Computed values

compound & symmetry & theory & remark & result \\
\hline
AsTeSe & C2/m & r2SCAN + spin-orbit coupling & The undoped crystal's own electrons and holes change the coefficient by 10 μV/K or more up to 10¹⁹ per cm³ at 600 K and up to 10¹⁹ at 900 K, and the second set's often at heavier doping and lower temperature too. Those values hang on the gap, and on giving electrons and holes the same relaxation time. r2SCAN usually makes a gap too narrow. HSE06 gives these bands a gap of 0.43 eV & intrinsic electrical conductivity divided by the relaxation time at 300 K 0.021 ×10¹⁸ per Ω m s; intrinsic electrical conductivity divided by the relaxation time at 600 K 0.48 ×10¹⁸ per Ω m s; intrinsic electrical conductivity divided by the relaxation time at 900 K 2.3 ×10¹⁸ per Ω m s \\
Ag2SnTe2S & Cmc21 & r2SCAN + spin-orbit coupling & The undoped crystal's own electrons and holes change the coefficient by 10 μV/K or more up to 10¹⁹ per cm³ at 300 K, up to 10²⁰ at 600 K and up to 10²⁰ at 900 K, and the second set's often at heavier doping and lower temperature too. Those values, of which some even have their sign reversed, hang on the gap, and on giving electrons and holes the same relaxation time. r2SCAN usually makes a gap too narrow. HSE06 gives these bands a gap of 0.52 eV & intrinsic electrical conductivity divided by the relaxation time at 300 K 0.12 ×10¹⁸ per Ω m s; intrinsic electrical conductivity divided by the relaxation time at 600 K 0.91 ×10¹⁸ per Ω m s; intrinsic electrical conductivity divided by the relaxation time at 900 K 2.0 ×10¹⁸ per Ω m s \\
MgGaAlTe4 & I-4 & HSE06 + spin-orbit coupling & - & intrinsic electrical conductivity divided by the relaxation time at 900 K 3.6e-05 ×10¹⁸ per Ω m s \\
Ag3InGa2Se6 & I-4 & HSE06 + spin-orbit coupling & - & relaxation-time-normalized electrical conductivity of the undoped crystal parallel to the a axis at 900 K 0.0027 ×10¹⁸ per Ω m s; intrinsic σ/τ along c at 900 K 0.0028 ×10¹⁸ per Ω m s \\
CuSbS3 & R-3 & r2SCAN + spin-orbit coupling & The undoped crystal's own electrons and holes change the coefficient by 10 μV/K or more up to 10¹⁸ per cm³ at 300 K, up to 10¹⁹ at 600 K and up to 10²⁰ at 900 K, and the second set's often at heavier doping and lower temperature too. Those values, of which some even have their sign reversed, hang on the gap, and on giving electrons and holes the same relaxation time. r2SCAN usually makes a gap too narrow. HSE06 gives these bands a gap of 0.86 eV & relaxation-time-normalized electrical conductivity of the undoped crystal parallel to the a axis at 300 K 0.013 ×10¹⁸ per Ω m s; relaxation-time-normalized electrical conductivity of the undoped crystal parallel to the a axis at 600 K 0.55 ×10¹⁸ per Ω m s; relaxation-time-normalized electrical conductivity of the undoped crystal parallel to the a axis at 900 K 2.6 ×10¹⁸ per Ω m s; intrinsic σ/τ along c at 300 K 0.0036 ×10¹⁸ per Ω m s; intrinsic σ/τ along c at 600 K 0.11 ×10¹⁸ per Ω m s; intrinsic σ/τ along c at 900 K 0.39 ×10¹⁸ per Ω m s \\
InGa5As4 & R3m & HSE06 + spin-orbit coupling & - & intrinsic electrical conductivity divided by the relaxation time at 300 K 200 ×10¹⁸ per Ω m s; intrinsic electrical conductivity divided by the relaxation time at 600 K 210 ×10¹⁸ per Ω m s; intrinsic electrical conductivity divided by the relaxation time at 900 K 210 ×10¹⁸ per Ω m s \\
Li2BaSi & Pmmn & r2SCAN + spin-orbit coupling & The undoped crystal's own electrons and holes change the coefficient by 10 μV/K or more up to 10²⁰ per cm³ at 300 K, up to 10²⁰ at 600 K and up to 10²⁰ at 900 K, and the second set's often at heavier doping and lower temperature too. Those values hang on the overlap, and on giving electrons and holes the same relaxation time. r2SCAN can close a real gap. HSE06 gives these bands no gap & intrinsic electrical conductivity divided by the relaxation time at 300 K 13 ×10¹⁸ per Ω m s; intrinsic electrical conductivity divided by the relaxation time at 600 K 15 ×10¹⁸ per Ω m s; intrinsic electrical conductivity divided by the relaxation time at 900 K 18 ×10¹⁸ per Ω m s \\
Ga4SnSb2Te & I-42m & r2SCAN + spin-orbit coupling & The undoped crystal's own electrons and holes change the coefficient by 10 μV/K or more up to 10¹⁸ per cm³ at 600 K and up to 10¹⁹ at 900 K, and the second set's often at heavier doping and lower temperature too. Those values, of which some even have their sign reversed, hang on the gap, and on giving electrons and holes the same relaxation time. r2SCAN usually makes a gap too narrow. HSE06 gives these bands a gap of 0.63 eV & intrinsic electrical conductivity divided by the relaxation time at 300 K 0.0056 ×10¹⁸ per Ω m s; intrinsic electrical conductivity divided by the relaxation time at 600 K 0.16 ×10¹⁸ per Ω m s; intrinsic electrical conductivity divided by the relaxation time at 900 K 0.78 ×10¹⁸ per Ω m s \\
Sn3O4 & Pbam & r2SCAN + spin-orbit coupling & The undoped crystal's own electrons and holes change the coefficient by 10 μV/K or more up to 10¹⁸ per cm³ at 900 K, and the second set's often at heavier doping and lower temperature too. Those values hang on the gap, and on giving electrons and holes the same relaxation time. r2SCAN usually makes a gap too narrow. HSE06 gives these bands a gap of 1.77 eV & intrinsic electrical conductivity divided by the relaxation time at 600 K 2.7e-05 ×10¹⁸ per Ω m s; intrinsic electrical conductivity divided by the relaxation time at 900 K 0.0039 ×10¹⁸ per Ω m s \\
Ag2CdGeTeSe3 & Cm & r2SCAN + spin-orbit coupling & The undoped crystal's own electrons and holes change the coefficient by 10 μV/K or more up to 10¹⁸ per cm³ at 300 K, up to 10¹⁹ at 600 K and up to 10²⁰ at 900 K, and the second set's often at heavier doping and lower temperature too. Those values, of which some even have their sign reversed, hang on the gap, and on giving electrons and holes the same relaxation time. r2SCAN usually makes a gap too narrow. HSE06 gives these bands a gap of 0.65 eV & intrinsic electrical conductivity divided by the relaxation time at 300 K 0.042 ×10¹⁸ per Ω m s; intrinsic electrical conductivity divided by the relaxation time at 600 K 0.57 ×10¹⁸ per Ω m s; intrinsic electrical conductivity divided by the relaxation time at 900 K 1.6 ×10¹⁸ per Ω m s \\
Ba2TeSe3 & Immm & HSE06 + spin-orbit coupling & - & intrinsic electrical conductivity divided by the relaxation time at 300 K 270 ×10¹⁸ per Ω m s; intrinsic electrical conductivity divided by the relaxation time at 600 K 260 ×10¹⁸ per Ω m s; intrinsic electrical conductivity divided by the relaxation time at 900 K 260 ×10¹⁸ per Ω m s \\
Cu2HgSiSe2S2 & Fmm2 & r2SCAN + spin-orbit coupling & The undoped crystal's own electrons and holes change the coefficient by 10 μV/K or more up to 10¹⁸ per cm³ at 600 K and up to 10¹⁹ at 900 K, and the second set's often at heavier doping and lower temperature too. Those values, of which some even have their sign reversed, hang on the gap, and on giving electrons and holes the same relaxation time. r2SCAN usually makes a gap too narrow. HSE06 gives these bands a gap of 1.30 eV & intrinsic electrical conductivity divided by the relaxation time at 300 K 5.1e-05 ×10¹⁸ per Ω m s; intrinsic electrical conductivity divided by the relaxation time at 600 K 0.033 ×10¹⁸ per Ω m s; intrinsic electrical conductivity divided by the relaxation time at 900 K 0.38 ×10¹⁸ per Ω m s \\
NbP2 & C2/m & HSE06 + spin-orbit coupling & - & intrinsic σ/τ along the most conductive axis at 300 K 34 ×10¹⁸ per Ω m s; intrinsic σ/τ along the most conductive axis at 600 K 41 ×10¹⁸ per Ω m s; intrinsic σ/τ along the most conductive axis at 900 K 51 ×10¹⁸ per Ω m s; undoped electrical conductivity normalised by relaxation time τ (second principal axis, 300 K) 11 ×10¹⁸ per Ω m s; undoped electrical conductivity normalised by relaxation time τ (second principal axis, 600 K) 14 ×10¹⁸ per Ω m s; undoped electrical conductivity normalised by relaxation time τ (second principal axis, 900 K) 20 ×10¹⁸ per Ω m s \\
MgAgSb & F-43m & r2SCAN + spin-orbit coupling & The undoped crystal's own electrons and holes change the coefficient by 10 μV/K or more up to 10²¹ per cm³ at 300 K, up to 10²¹ at 600 K and up to 10²¹ at 900 K, and the second set's often at heavier doping and lower temperature too. Those values hang on the overlap, and on giving electrons and holes the same relaxation time. r2SCAN can close a real gap. HSE06 gives these bands no gap & intrinsic electrical conductivity divided by the relaxation time at 300 K 110 ×10¹⁸ per Ω m s; intrinsic electrical conductivity divided by the relaxation time at 600 K 110 ×10¹⁸ per Ω m s; intrinsic electrical conductivity divided by the relaxation time at 900 K 110 ×10¹⁸ per Ω m s \\
LaSe2 & P21/c & r2SCAN + spin-orbit coupling & The undoped crystal's own electrons and holes change the coefficient by 10 μV/K or more up to 10¹⁸ per cm³ at 600 K and up to 10¹⁹ at 900 K, and the second set's often at heavier doping and lower temperature too. Those values hang on the gap, and on giving electrons and holes the same relaxation time. r2SCAN usually makes a gap too narrow. HSE06 gives these bands a gap of 0.66 eV & intrinsic σ/τ along the most conductive axis at 300 K 0.00069 ×10¹⁸ per Ω m s; intrinsic σ/τ along the most conductive axis at 600 K 0.17 ×10¹⁸ per Ω m s; intrinsic σ/τ along the most conductive axis at 900 K 1.3 ×10¹⁸ per Ω m s; undoped electrical conductivity normalised by relaxation time τ (second principal axis, 300 K) 0.00045 ×10¹⁸ per Ω m s; undoped electrical conductivity normalised by relaxation time τ (second principal axis, 600 K) 0.11 ×10¹⁸ per Ω m s; undoped electrical conductivity normalised by relaxation time τ (second principal axis, 900 K) 0.83 ×10¹⁸ per Ω m s \\
3R-MoTe2 & - & HSE06 + spin-orbit coupling & - & relaxation-time-normalized electrical conductivity of the undoped crystal parallel to the a axis at 600 K 0.00018 ×10¹⁸ per Ω m s; relaxation-time-normalized electrical conductivity of the undoped crystal parallel to the a axis at 900 K 0.015 ×10¹⁸ per Ω m s; intrinsic σ/τ along c at 600 K 9.9e-05 ×10¹⁸ per Ω m s; intrinsic σ/τ along c at 900 K 0.0084 ×10¹⁸ per Ω m s \\
Bi2TeI & R-3m & HSE06 + spin-orbit coupling & - & intrinsic electrical conductivity divided by the relaxation time at 300 K 8.7 ×10¹⁸ per Ω m s; intrinsic electrical conductivity divided by the relaxation time at 600 K 12 ×10¹⁸ per Ω m s; intrinsic electrical conductivity divided by the relaxation time at 900 K 15 ×10¹⁸ per Ω m s \\
Au3NbTe4 & P-43m & r2SCAN + spin-orbit coupling & The undoped crystal's own electrons and holes change the coefficient by 10 μV/K or more up to 10¹⁸ per cm³ at 900 K, and the second set's often at heavier doping and lower temperature too. Those values hang on the gap, and on giving electrons and holes the same relaxation time. r2SCAN usually makes a gap too narrow. HSE06 gives these bands a gap of 1.46 eV & intrinsic electrical conductivity divided by the relaxation time at 600 K 0.00033 ×10¹⁸ per Ω m s; intrinsic electrical conductivity divided by the relaxation time at 900 K 0.020 ×10¹⁸ per Ω m s \\
Pd5SnSi & P4/mmm & r2SCAN + spin-orbit coupling & The undoped crystal's own electrons and holes change the coefficient by 10 μV/K or more up to 10²⁰ per cm³ at 300 K, up to 10²¹ at 600 K and up to 10²¹ at 900 K, and the second set's often at heavier doping and lower temperature too. Those values hang on the overlap, and on giving electrons and holes the same relaxation time & relaxation-time-normalized electrical conductivity of the undoped crystal parallel to the a axis at 300 K 230 ×10¹⁸ per Ω m s; relaxation-time-normalized electrical conductivity of the undoped crystal parallel to the a axis at 600 K 240 ×10¹⁸ per Ω m s; relaxation-time-normalized electrical conductivity of the undoped crystal parallel to the a axis at 900 K 250 ×10¹⁸ per Ω m s; intrinsic σ/τ along c at 300 K 280 ×10¹⁸ per Ω m s; intrinsic σ/τ along c at 600 K 280 ×10¹⁸ per Ω m s; intrinsic σ/τ along c at 900 K 290 ×10¹⁸ per Ω m s \\
HgZnO2 & R-3m & r2SCAN + spin-orbit coupling & The undoped crystal's own electrons and holes change the coefficient by 10 μV/K or more up to 10¹⁸ per cm³ at 900 K, and the second set's often at heavier doping and lower temperature too. Those values hang on the gap, and on giving electrons and holes the same relaxation time. r2SCAN usually makes a gap too narrow. HSE06 gives these bands a gap of 2.28 eV & intrinsic electrical conductivity divided by the relaxation time at 600 K 0.00027 ×10¹⁸ per Ω m s; intrinsic electrical conductivity divided by the relaxation time at 900 K 0.018 ×10¹⁸ per Ω m s \\
Hg3TeS2 & Cc & r2SCAN + spin-orbit coupling & The undoped crystal's own electrons and holes change the coefficient by 10 μV/K or more up to 10¹⁹ per cm³ at 300 K, up to 10²⁰ at 600 K and up to 10²⁰ at 900 K, and the second set's often at heavier doping and lower temperature too. Those values, of which some even have their sign reversed, hang on the gap, and on giving electrons and holes the same relaxation time. r2SCAN usually makes a gap too narrow & intrinsic σ/τ along the most conductive axis at 300 K 0.94 ×10¹⁸ per Ω m s; intrinsic σ/τ along the most conductive axis at 600 K 2.4 ×10¹⁸ per Ω m s; intrinsic σ/τ along the most conductive axis at 900 K 4.1 ×10¹⁸ per Ω m s; undoped electrical conductivity normalised by relaxation time τ (second principal axis, 300 K) 0.68 ×10¹⁸ per Ω m s; undoped electrical conductivity normalised by relaxation time τ (second principal axis, 600 K) 2.0 ×10¹⁸ per Ω m s; undoped electrical conductivity normalised by relaxation time τ (second principal axis, 900 K) 3.6 ×10¹⁸ per Ω m s \\
La3SnO6 & Cmc21 & HSE06 + spin-orbit coupling & - & intrinsic σ/τ along c at 300 K 100 ×10¹⁸ per Ω m s; intrinsic σ/τ along c at 600 K 120 ×10¹⁸ per Ω m s; intrinsic σ/τ along c at 900 K 130 ×10¹⁸ per Ω m s \\
BiAs2S4 & P1 & r2SCAN + spin-orbit coupling & The undoped crystal's own electrons and holes change the coefficient by 10 μV/K or more up to 10¹⁸ per cm³ at 900 K, and the second set's often at heavier doping and lower temperature too. Those values hang on the gap, and on giving electrons and holes the same relaxation time. r2SCAN usually makes a gap too narrow. HSE06 gives these bands a gap of 1.36 eV & intrinsic σ/τ along the most conductive axis at 600 K 0.00053 ×10¹⁸ per Ω m s; intrinsic σ/τ along the most conductive axis at 900 K 0.023 ×10¹⁸ per Ω m s; undoped electrical conductivity normalised by relaxation time τ (second principal axis, 600 K) 0.00031 ×10¹⁸ per Ω m s; undoped electrical conductivity normalised by relaxation time τ (second principal axis, 900 K) 0.014 ×10¹⁸ per Ω m s; undoped electrical conductivity over relaxation time along the third principal axis at 600 K 0.00020 ×10¹⁸ per Ω m s; undoped electrical conductivity over relaxation time along the third principal axis at 900 K 0.0091 ×10¹⁸ per Ω m s \\
Ag2TiO3 & C2/c & r2SCAN + spin-orbit coupling & - & intrinsic electrical conductivity divided by the relaxation time at 900 K 0.00047 ×10¹⁸ per Ω m s \\